Simulation summary

crystal, space group, case, theory, remark, result, experiment
TlRe₃Se₄Cl₂, P1̄, -, r2SCAN+rVV10, -, minimum rhenium–chlorine bond distance d_min 2.42 angstrom; minimum rhenium–selenium bond distance d_min 2.51 angstrom; minimum thallium–chlorine bond distance d_min 3.07 angstrom, -
MnNi₆Zn, P4/mmm, "neutral Ni-on-Mn antisite (Ni_Mn), cell size N_atoms = 32", DFT-PBEsol, -, density of states within about 0.4 eV of the Fermi energy 1.193 states/eV per atom; spin polarization near EF -20.69 %; total spin moment ms of the cell 19.95 μ_B; largest single-site spin moment (m_max) 2.965 μ_B, -
AuGa, Pnma, -, DFT-r2SCAN, -, bulk modulus 100 GPa, -
Sn₃Se₄Te₂, P6̄m2, -, HSE06+D3(BJ), -, calculated bandgap 0.00 eV, -
Sr₂Pt₄Al₃Ge, P4̄m2, -, DFT-r2SCAN, -, maximum ρλ over the transport axes 32.3 ×10⁻¹⁶ Ω m², -
C12H12CoO6, P21/c, -, DFT-HSE06, -, calculated direct band gap 2.91 eV, -
lutetium thiophosphate, P2₁/c, -, r2SCAN+rVV10 and r2SCAN, -, effective longitudinal optical phonon frequency 31 meV, -
Ca₃Hg₂, P4/mbm, -, DFT-r2SCAN, -, minimum calcium–mercury bond distance d_min 3.22 angstrom, -
AgZn₃Al, Cm, -, DFT-r2SCAN, -, Bader volume averaged over Ag sites 18.3 Å3; Bader volume averaged over Zn sites 15.1 Å3; Bader volume averaged over Al sites 12.3 Å3, -
Cs₂NaVO₄, P2₁/m, "neutral Cs-on-Na antisite (Cs_Na), cell size N_atoms = 32", r2SCAN+D3(BJ)-ATM, -, calculated largest eigenvalue gap in the neighborhood of the Fermi level 4.351 eV; calculated gap between the highest occupied and lowest unoccupied levels 4.351 eV, -
Ti₂Rh₂Zn₃, C2/m, -, DFT-r2SCAN, -, electronic DOS at the Fermi energy 0.41 per eV per atom, -
BaZrN₂, P4/nmm, -, DFT-r2SCAN, -, average Bader charge of Ba 1.39 e; average Bader charge of Zr 2.21 e; average Bader charge of N -1.80 e, -
Nb₂Ru₃Si₂, R3m, -, DFT-HSE06, -, calculated bandgap 0.68 eV, -
ordered Cd₀.₇₅Zn₀.₂₅S, R3m, "(112̄0) slab, 10.1 Å thick", DFT-HSE06, -, calculated bandgap 2.70 eV, -
rhombohedral antimony telluride, R3̄m, -, r2SCAN+rVV10, -, calculated direct band gap 0.29 eV; calculated E_gap with SO coupling 0.09 eV, band gap 0.3 eV (rhombohedral)
AuAs2, Pa-3, -, DFT-r2SCAN, -, N_5d(EF) of Au in states/(eV·Au atom) 0.24; N_4s(EF) of As in states/(eV·As atom) 0.062; N_4p(EF) of As in states/(eV·As atom) 0.46, -
Ba₂H₃Br, P3̄m1, -, SOGGA, without LO-TO splitting, highest phonon wavenumber at q = 0 (without LO–TO splitting) 903 cm-1, -
Al₀.₂₅Tb₀.₇₅B₂, P6/mmm, random solid solution, DFT-r2SCAN, -, mean nearest-neighbor Al–B bond distance 2.78 angstrom; mean nearest-neighbor Tb–B bond distance 2.71 angstrom, -
K3CaMn2Cl9, P-3m1, -, DFT-HSE06, -, calculated direct band gap 5.74 eV, -
Nowotny–Juza lithium zinc arsenide, -, under 1.5 GPa, B1WC, -, calculated bandgap 1.67 eV, LiZnAs (F-43m) at ambient pressure: band gap 1.51 eV
α-sodium carbonate, -, -, r2SCAN shifted to the HSE06 gap, -, refractive index extrapolated to infinite wavelength 1.50; electronic dielectric constant 2.26; optical constant n at 589 nm 1.51; long-wavelength refractive-index anisotropy 0.129; optical birefringence at 589 nm 0.136; Abbe number 61, Na2CO3 (phase not stated): refractive index 1.535 (single value)
CaZnBiH, P3m1, -, DFT-r2SCAN, -, volume per atom 20.7 A^3/atom, -
ScCuZn₂, F4̄3m, -, DFT-r2SCAN, -, average Bader charge of Sc 1.47 e; average Bader charge of Cu -0.72 e; average Bader charge of Zn -0.38 e, -
Cu7Zn4Al, P-1, -, DFT-r2SCAN, -, calculated bandgap 0.00 eV, -
Y4IrInGe4, C2/m, -, DFT-HSE06, -, calculated E_gap with SO coupling 0.00 eV, -
BaPt2Ge2, C2/m, -, DFT-r2SCAN, -, N_5d(EF) of Ba in states/(eV·Ba atom) 0.21; N_5d(EF) of Pt in states/(eV·Pt atom) 0.23; N_4s(EF) of Ge in states/(eV·Ge atom) 0.058; N_4p(EF) of Ge in states/(eV·Ge atom) 0.31, -
Heusler Pd₂MnGe, -, "(110) slab, Pd₂MnGe termination above Pd₂MnGe", DFT-r2SCAN, -, surface energy γ 1.07 J/m^2, -
CsAgPuBr₅, C2/c, -, r2SCAN+rVV10, -, ΔE to next VB (same spin) 0.00 eV; E_VBM − E_VBM(opposite spin) 0.99 eV, -
β-strontium imide, -, free holes, HSE06+SOC, -, maximum power factor per unit relaxation time (PF/τ) at room temperature 12 ×10¹⁰ W/(m K² s); maximum power factor per unit relaxation time (PF/τ) at 600 K 38 ×10¹⁰ W/(m K² s); maximum power factor per unit relaxation time (PF/τ) at 900 K 61 ×10¹⁰ W/(m K² s), -
Li2MnCrF6, P1, -, r2SCAN+U shifted to the HSE06 gap, -, "lowest photon energy with direct absorption coefficient α_dir ≥ 1 μm⁻¹ 5.47 eV; calculated E_onset − Eg 1.48 eV; lowest photon energy with direct absorption coefficient α_dir ≥ 10 μm⁻¹ 8.38 eV; linear absorption coefficient (direct transitions, 589 nm) 0.00 per μm; ideal PCE at 0.5 μm absorber thickness (direct transitions only) 0.0 %", -
La₂Pt₄GaAl₃, P4̄m2, -, DFT-r2SCAN, -, minimum platinum–aluminum bond distance d_min 2.49 angstrom; minimum platinum–gallium bond distance d_min 2.57 angstrom; minimum lanthanum–platinum bond distance d_min 3.31 angstrom, -
C₈H₆BrNO₃, P1̄, -, r2SCAN+rVV10, -, enthalpy of formation -0.14 eV atom⁻¹, -